r²SCAN+rVV10 run on S3 Sb1 Sc1 in Pnma, no. 62 finished: volume of the conventional unit cell = 478.2 Å³, number of atoms in the cell = 20, volume per atom = 23.91 Å³
hybrid DFT (HSE06) run on bismuth oxysulphide (Bi2O2S) in Pnnm, no. 58 finished: unit cell volume (Z = 2) = 178.8 Å³
PET-MAD-S 1.6 (machine-learned potential) run on Os1 Ru1 Sb4 in P2/m, no. 10 finished: conventional cell volume = 130.2 Å³, number of atoms in the cell = 6
DFT (r2SCAN) run on La2NiIr3Al4 in P-4m2 finished: unit-cell volume = 185.9 Å³, number of atoms in the cell = 10
SevenNet-l3i5 (machine-learned potential) run on Ga2 La1 Y1 Zn2 in P-3m1, no. 164 finished: unit-cell volume = 132.6 Å³, number of formula units Z = 1
DFT (LDA) run on PtS2 in P-3m1 finished: unit cell volume = 49.18 Å³, number of formula units Z = 1
DFT (r2SCAN) run on RuNiGe2 in Pmc21 finished: volume of the unit cell (Z = 2) = 112.0 Å³
r²SCAN+U run on Li4Mn3FeO8 in R-3m finished: unit-cell volume (hexagonal axes, Z = 3) = 436.8 Å³
WC run on Bi2 Ca1 O6 in P-31m, no. 162 finished: unit cell volume (Z = 1) = 136.3 Å³
PET-OMat-S (machine-learned potential) run on Al1 Ga1 In1 Te3 in C2/m, no. 12 finished: cell volume V (Z = 4) = 667.8 Å³
DFT (r2SCAN) run on N2 Nb1 Ta1 in P-6m2, no. 187 finished: conventional cell volume = 43.28 Å³, number of formula units Z = 1
DFT (LDA) run on Al1 Pb1 Pt1 in Imma, no. 74 finished: cell volume V (Z = 4) = 226.8 Å³